## tetragonal Al1 In1 Sb2 (I-42d), interstitial H
r2SCAN+rVV10, against HSE06's band edges results
defect donor level below the conduction band edge: 0.80 eV
acceptor ionization energy: 0.53 eV
deepest defect energy level (above the VBM or below the CBM, whichever is closer): 0.53 eV
H⁺ interstitial formation energy at the valence band edge: 1.39 eV

## tetragonal Ag1 Cr1 Pt2 (P4/mmm)
DFT (PBEsol) results
transverse sound velocity v_t of the polycrystalline aggregate: 2.422 km s⁻¹
elastic-constant Debye temperature T_D: 329.8 K

## orthorhombic Ag2 Si1 Te3 (010) (Imm2), 19.4 Å thick layer
SCAN results
electron work function: 4.8 eV

## monoclinic Ba1 Fe2 Ge1 N2 (P21/m)
r2SCAN meta-GGA results
total magnetic moment per atom: 0.0 μ_B/atom

## tetragonal In1 Na1 Po2 (I4/mcm)
r2SCAN shifted to the HSE06 gap + SOC results
ordinary refractive index at 589 nm: 3.05
real part of the refractive index for E ∥ c at 589 nm: 3.72

## orthorhombic Al4 Ni1 Rh1 Ru2 (Pmm2), -3% strain along the [100] axis, no transverse cell relaxation
r2SCAN meta-GGA results
average nearest-neighbour interatomic distance: 2.499 Å
minimum first-shell distance around Rh: 2.484 Å
largest Rh–ligand distance in the first coordination shell: 2.970 Å

## hexagonal ZnO(11-20)/olivine-type BeAl2O4(101) interface
r2SCAN+rVV10 results
work per unit area to separate the interface into two free surfaces: 1.66 J/m²
minimum atom–atom distance between film and substrate: 1.52 Å
interface dipole: 0.69 eV

## monoclinic C8H12CdN8O4 (P21/c)
r2SCAN+rVV10 results
per-atom electron population of the occupied Cd(4d) states: 10
cadmium 4d band centre (filled states only, valence band top at zero): -6.66 eV
per-atom electron population of the occupied C(2p) states: 2.8
carbon 2p band centre (filled states only, valence band top at zero): -4.86 eV
per-atom electron population of the occupied O(2p) states: 5.1
oxygen 2p band centre (filled states only, valence band top at zero): -4.60 eV

## orthorhombic In1 La1 Zn4 (Cmmm)
HSE03 results
lowest zone-centre optic mode frequency (negative when imaginary): 56.18 1/cm

## monoclinic O6 Pb1 Zr2 (P21/c)
r2SCAN meta-GGA results
calculated density: 7.26 g/cm³
E_compound − E_competing phases: 31 meV atom⁻¹
cohesion energy: 6.26 eV per atom

## trigonal N4 Nb1 Sc2 Ta1 (P3m1), periodic 3/3 multilayer
HSEsol+SOC results
calculated VBM–CBM gap: 0.3 eV

## BaY2NiO5 (Immm), (100) surface, ending in BaY2NiO5 over BaY2NiO5, from the bulk band edges
r2SCAN+U results
surface electron affinity χ: 1.3 eV

## La2PdPt3Ga2 (P3m1)
r2SCAN meta-GGA results
per-atom electron population of the occupied Pt(5d) states: 9.0
occupied Pt 5d band centre relative to E_F: -3.49 eV
per-atom electron population of the occupied Ga(4s) states: 1.2
occupied Ga 4s band centre relative to E_F: -7.11 eV
per-atom electron population of the occupied Ga(4p) states: 2.1
occupied Ga 4p band centre relative to E_F: -3.42 eV

## W5Si3 (I4/mcm)
r2SCAN meta-GGA results
g(E_F): 0.46 per eV per atom

## Fd-3m LaNi2(110) on F-43m InAs(110)
r2SCAN+rVV10 results
remark: this method failed a lab check: work of separation
work per unit area to separate the interface into two free surfaces: 2.07 J/m²

## RbIrHCl6 (Pm)
r2SCAN+rVV10 results
antiferromagnetic ordering temperature: 49 K
magnetic ordering temperature in the mean-field approximation: 106 K
Curie–Weiss θ: -104 K
magnon energy bandwidth: 56 meV
largest spin-wave velocity: 43 km s⁻¹
spin-wave velocity along the slowest direction: 2.1 km s⁻¹